Task: estimate the r2SCAN meta-GGA result for the Mo_Ir defect in tetragonal IrNb [P4/mmm] (1/16 substitution) (remark: doubtful).
Answer: substitution energy 1.88 eV